r²SCAN gives As2CoZr2 (P63/mmc) (remark: doubtful) a spin polarisation near the Fermi level of -42.24 %.
HSE gives the Zn_{Ta}^0 defect in Mn4TaZn (F-43m) (24-atom simulation cell) a spin polarisation near the Fermi level of -27.06 %.
HSE gives ErMg8Sr3 (P-4m2) a spin polarisation near the Fermi level of -22.06 % and a largest spin moment on one atom of 2.216 μB.
r2SCAN+rVV10 predicts that NaCrF6 (Fm-3m) has a spin polarisation near the Fermi level of 100 % and a largest spin moment on one atom of 0.981 μB.
WC gives a neutral Ca interstitial in Ca6VO8 (I4/mmm) (30-atom cell) a spin polarisation near the Fermi level of 99.79 %, a net spin moment of the cell of 4 μB and a largest spin moment on one atom of 1.915 μB.
GGA-PBEsol gives the (1 1 0) face of Ga2NiRh3 (P4/mmm) (t_film = 4.2 Å) a spin polarisation near the Fermi level of -12.94 % and a largest spin moment on one atom of 0.587 μB.
HSE predicts that the (1 1 0) face of AgCoY2 (P4/mmm) (t_film = 7.1 Å) has a spin polarisation near the Fermi level of 2.22 % and a largest spin moment on one atom of 1.769 μB.
HSE predicts that the O_{i}^0 defect in CCr2LaSi2 (P4/mmm) (24-atom simulation cell) has a spin polarisation near the Fermi level of 4.05 %, a net spin moment of the cell of 14.27 μB and a largest spin moment on one atom of 2.028 μB.
r²SCAN gives Al5Cu4Mn (P4/mmm) (-1.5% equibiaxial strain in (100)) a spin polarisation near the Fermi level of -10.28 % and a largest spin moment on one atom of 2.515 μB.
r2SCAN+rVV10 predicts that the (1 1 0) face of CoGeMgRu (F-43m) (t_film = 6.3 Å) has a spin polarisation near the Fermi level of -9.21 % and a largest spin moment on one atom of 1.600 μB.
r²SCAN predicts that DyTl3 (Pm-3m) (remark: doubtful) has a spin polarisation near the Fermi level of -71.68 %.